DFT results

formula  space group  system  method  remark  result
orthorhombic TlH₂PO₃  Pna2₁  negative charge carriers (e⁻)  HSE06 with spin–orbit coupling  -  largest ratio of power factor to scattering time at room temperature 4.3 ×10¹⁰ W/(m K² s); largest ratio of power factor to scattering time at 600 K 12 ×10¹⁰ W/(m K² s); largest ratio of power factor to scattering time at 900 K 19 ×10¹⁰ W/(m K² s)
triclinic Ba₄ZrN₄  P1̄  hole carriers  r2SCAN with spin–orbit coupling  The undoped crystal's own electrons and holes change the coefficient by 10 μV/K or more up to 10¹⁸ per cm³ at 900 K, and the second set's often at heavier doping and lower temperature too. Those values hang on the gap, and on giving electrons and holes the same relaxation time. r2SCAN usually makes a gap too narrow  largest ratio of power factor to scattering time at room temperature 5.8 ×10¹⁰ W/(m K² s); largest ratio of power factor to scattering time at 600 K 12 ×10¹⁰ W/(m K² s); largest ratio of power factor to scattering time at 900 K 13 ×10¹⁰ W/(m K² s)
monoclinic Sr₂(CN₂)Cl₂  C2/m  hole carriers  r2SCAN with spin–orbit coupling  -  largest ratio of power factor to scattering time at room temperature 22 ×10¹⁰ W/(m K² s); largest ratio of power factor to scattering time at 600 K 29 ×10¹⁰ W/(m K² s); largest ratio of power factor to scattering time at 900 K 28 ×10¹⁰ W/(m K² s)
orthorhombic Si₂Te  Cmcm  negative charge carriers (e⁻)  r2SCAN with spin–orbit coupling  The undoped crystal's own electrons and holes change the coefficient by 10 μV/K or more up to 10²⁰ per cm³ at 300 K, up to 10²⁰ at 600 K and up to 10²¹ at 900 K, and the second set's often at heavier doping and lower temperature too. Those values, of which some even have their sign reversed, hang on the overlap, and on giving electrons and holes the same relaxation time. r2SCAN can close a real gap. HSE06 gives these bands a gap of 0.05 eV  largest ratio of power factor to scattering time at room temperature 11 ×10¹⁰ W/(m K² s); largest ratio of power factor to scattering time at 600 K 36 ×10¹⁰ W/(m K² s); largest ratio of power factor to scattering time at 900 K 62 ×10¹⁰ W/(m K² s)
orthorhombic La₃SbS₆  Cmc2₁  negative charge carriers (e⁻)  HSE06 with spin–orbit coupling  -  largest ratio of power factor to scattering time at room temperature 8.4 ×10¹⁰ W/(m K² s); largest ratio of power factor to scattering time at 600 K 15 ×10¹⁰ W/(m K² s); largest ratio of power factor to scattering time at 900 K 19 ×10¹⁰ W/(m K² s)
orthorhombic Li₂BaSi  Pmmn  hole carriers  HSE06 with spin–orbit coupling  -  largest ratio of power factor to scattering time at room temperature 4.7 ×10¹⁰ W/(m K² s); largest ratio of power factor to scattering time at 600 K 10 ×10¹⁰ W/(m K² s); largest ratio of power factor to scattering time at 900 K 14 ×10¹⁰ W/(m K² s)
InGaSnF6  P3m1  electrons  r2SCAN with spin–orbit coupling  -  largest ratio of power factor to scattering time at room temperature 5.2 ×10¹⁰ W/(m K² s); largest ratio of power factor to scattering time at 600 K 19 ×10¹⁰ W/(m K² s); largest ratio of power factor to scattering time at 900 K 35 ×10¹⁰ W/(m K² s)
orthorhombic Ca₄Bi₆O₁₃  Amm2  hole carriers  r2SCAN with spin–orbit coupling  -  largest ratio of power factor to scattering time at room temperature 8.1 ×10¹⁰ W/(m K² s); largest ratio of power factor to scattering time at 600 K 13 ×10¹⁰ W/(m K² s); largest ratio of power factor to scattering time at 900 K 16 ×10¹⁰ W/(m K² s)
SnNb3S6  P6322  holes  r2SCAN with spin–orbit coupling  The undoped crystal's own electrons and holes change the coefficient by 10 μV/K or more up to 10²¹ per cm³ at 300 K, up to 10²¹ at 600 K and up to 10²¹ at 900 K, and the second set's often at heavier doping and lower temperature too. Those values hang on the overlap, and on giving electrons and holes the same relaxation time. r2SCAN can close a real gap. HSE06 gives these bands no gap  largest ratio of power factor to scattering time at room temperature 2.1 ×10¹⁰ W/(m K² s); largest ratio of power factor to scattering time at 600 K 7.9 ×10¹⁰ W/(m K² s); largest ratio of power factor to scattering time at 900 K 15 ×10¹⁰ W/(m K² s)
monoclinic PbP₇  P2₁/c  negative charge carriers (e⁻)  HSE06 with spin–orbit coupling  -  largest ratio of power factor to scattering time at room temperature 9.7 ×10¹⁰ W/(m K² s); largest ratio of power factor to scattering time at 600 K 18 ×10¹⁰ W/(m K² s); largest ratio of power factor to scattering time at 900 K 24 ×10¹⁰ W/(m K² s)
rhombohedral InSbSe₂  R3̄m  negative charge carriers (e⁻)  r2SCAN with spin–orbit coupling  The undoped crystal's own electrons and holes change the coefficient by 10 μV/K or more up to 10²⁰ per cm³ at 300 K, up to 10²⁰ at 600 K and up to 10²⁰ at 900 K, and the second set's often at heavier doping and lower temperature too. Those values, of which some even have their sign reversed, hang on the overlap, and on giving electrons and holes the same relaxation time. r2SCAN can close a real gap. HSE06 gives these bands no gap  largest ratio of power factor to scattering time at room temperature 21 ×10¹⁰ W/(m K² s); largest ratio of power factor to scattering time at 600 K 59 ×10¹⁰ W/(m K² s); largest ratio of power factor to scattering time at 900 K 100 ×10¹⁰ W/(m K² s)
SrBeF4  P21/c  electrons  HSE06 with spin–orbit coupling  -  largest ratio of power factor to scattering time at 600 K 8.6 ×10¹⁰ W/(m K² s); largest ratio of power factor to scattering time at 900 K 16 ×10¹⁰ W/(m K² s)